DFT results

- hexagonal SnTi2Hf3B8 (P-6m2): DFT (r2SCAN) ρph(300 K) along the most conductive axis 8.70 μΩ cm, ρ_max/ρ_min over crystal directions 1.97, phonon-limited resistivity at 77 K from the Ziman formula (r2SCAN) 0.85 μΩ cm, temperature coefficient of resistivity (TCR) due to electron-phonon scattering at 300 K, calculated with r2SCAN 0.467 % per K, τ_Drude (300 K, r2SCAN) 34.2 fs, unscreened plasma frequency ωp from the r²SCAN functional 3.71 eV
- tetragonal ordered Mg0.5Hg0.5Ag (I-4m2): DFT (r2SCAN) ρph(300 K) along the most conductive axis 5.52 μΩ cm
- hexagonal Ti2ScB6 (P6/mmm), spin-orbit: if heavy: DFT (r2SCAN) ρph(300 K) along the most conductive axis 9.11 μΩ cm, ρ_max/ρ_min over crystal directions 1.60, r2SCAN Ziman electron-phonon resistivity at 77 K, SOC-corrected where applicable 0.23 μΩ cm, relative increase in electron-phonon resistivity with temperature at 300 K in r²SCAN (spin-orbit correction included, if any) 0.559 % per K, Drude relaxation time at 300 K (r2SCAN, with any spin-orbit correction) 27.6 fs, plasma energy ħω_p calculated with r2SCAN, including any SOC shift 4.12 eV
- orthorhombic AlDyB4 (Cmmm): DFT (PBEsol) ρph(300 K) along the most conductive axis 6.37 μΩ cm, ρ_max/ρ_min over crystal directions 3.03, phonon-limited electrical resistivity at 77 K from the Ziman formula 0.66 μΩ cm, temperature coefficient of the phonon-limited resistivity at 300 K 0.534 % per K, Drude relaxation time at 300 K 25.4 fs, ħω_p (PBEsol) 4.20 eV